Simulation summary

MS-PBEl run on cubic Au2SnSb in Fd-3m (remark: doubtful: it includes the strain energy of another functional's geometry) finished: ΔE vs. R-3m order = 0.076 meV atom⁻¹